Computed values

r2SCAN meta-GGA run on ordered CaPd₂Ga₀.₅Al₁.₅ (P-4m2, no. 115) finished: computed energy gap = 0.00 eV
r2SCAN meta-GGA run on LaMg₅Pd₂ (Immm, no. 71) finished: computed energy gap = 0.00 eV